First-principles data

## cementite (iron carbide)
rSCAN results
magnetic moment per formula unit: 6.92 μB

## MoInO4 [No. 14]
HSEsol results
net moment: 1.00 μB per formula unit

## Fe3CoPdNi [No. 156]
WC results
remark: another spin order may be lower
net moment: 10.44 μB per formula unit

## Co3NiCu3Ag [P-6m2]
LDA (VWN) results
remark: another spin order may be lower
total magnetic moment: 5.15 μB per formula unit

## Ca2Zn2As3 [No. 12]
r²SCAN results
magnetic moment: 0.00 μB per formula unit

## Lu2In [P63/mmc]
r²SCAN results
remark: the magnetic order is undecided
magnetic moment: 0.40 μB/formula unit

## Ag4TeSe5 [No. 87]
r²SCAN results
total magnetic moment per formula unit: 0.00 μB

## IrF5 [Cmcm]
PBE results
net magnetic moment: 0.00 μB per formula unit

## Ni2RuRh [No. 8]
r²SCAN results
net moment: 0.00 μB per formula unit

## RhNb2O7 [No. 14]
r2SCAN+rVV10 results
remark: the magnetic order is undecided
total spin moment: 0.87 μB/formula unit

## NaHfIr4AlSi2 [No. 123]
r²SCAN results
net moment: 0.00 μB/formula unit

## MnRuO3 [No. 148]
r2SCAN+U results
total magnetic moment per formula unit: 3.0 μB

## LiCa4AlAs4 [No. 4]
r²SCAN results
magnetic moment per formula unit: 0.00 μB

## thallium aluminum molybdate (TlAlMo2O8) [No. 164]
PBEsol results
magnetic moment: 0.00 μB per formula unit

## tin(II) thiocyanate (Sn(SCN)2) [No. 2]
r2SCAN+rVV10 results
magnetic moment: 0.00 μB per formula unit

## Rh2Al9 [P21/c]
r²SCAN results
total magnetic moment: 0.00 μB/formula unit

## Ti5V7 [No. 164]
r²SCAN results
net moment: 0.00 μB per formula unit

## AuCrSe4 [P2/m]
r²SCAN results
net magnetic moment: 0.00 μB per formula unit

## CaMnO2 [No. 166]
r2SCAN+U results
total spin moment: 0.00 μB per formula unit

## MnFe2Sb3O12 [No. 109]
r2SCAN+U results
total magnetic moment: 4.00 μB per formula unit

## ZnRhB4C16N16 [No. 12]
r2SCAN+rVV10 results
remark: the magnetic order is undecided
net moment: 1.00 μB/formula unit

## TiBr2Cl [No. 40]
LDA+U results
net moment per formula unit: 0.27 μB

## TiNbBe4 [No. 216]
r²SCAN results
remark: the magnetic order is undecided
total spin moment: 0.00 μB/formula unit

## TaNb2Si2 [P4/mbm]
r²SCAN results
total magnetic moment: 0.00 μB/formula unit

## Li3VO3 [Fmm2]
PBE+U results
total spin moment: 0.50 μB/formula unit

## SrZnBeO3 [Cc]
r²SCAN results
net moment: 0.00 μB per formula unit

## UGeO4 [I41/a]
LDA (VWN) results
remark: other calculations of this phase find no net moment
magnetic moment: 2.00 μB per formula unit

## Mg6CoVO8 [No. 123]
r2SCAN+U results
total magnetic moment: 0.00 μB per formula unit

## β-iron monoboride
PBEsol+SOC results
net magnetic moment: 1.20 μB/formula unit

## Y7Ru2Se2 [No. 44]
r²SCAN results
magnetic moment: 1.06 μB per formula unit

## Li2SrGeTe4 [No. 121]
r2SCAN+rVV10 results
magnetic moment per formula unit: 0.00 μB

## MgBe4Te4S [No. 156]
r2SCAN+rVV10 results
net magnetic moment: 0.00 μB/formula unit